Computed values

PtHfTe4 [P2/m, monoclinic] was studied in vdW-DF-C09, where its unit cell volume equals 167.0 Å³ and its number of formula units Z equals 1. ZrNbCN [R3m, rhombohedral] was studied in r2SCAN+rVV10, where its unit cell volume (hexagonal axes) equals 140.2 Å³, its number of atoms in the cell equals 12 and its volume per atom equals 11.69 Å³.